According to r²SCAN, CuCo4GaS8 (space group F-43m) has an average LO phonon energy of 35 meV.
According to r²SCAN, Zn12Ag3Cu (space group P4/mmm) has a DOS(E_F) of 0.25 per eV per atom.
According to AM05, SnC9Si2 (space group P-4m2) (+2.4% uniaxial strain along [110]) has an electronic DOS in a window of about ±0.4 eV centered on the Fermi energy of 0.052 states/eV per atom.
According to r2SCAN+U, VCu3O3 (space group P21) has an enthalpy of formation of -1.13 eV atom⁻¹.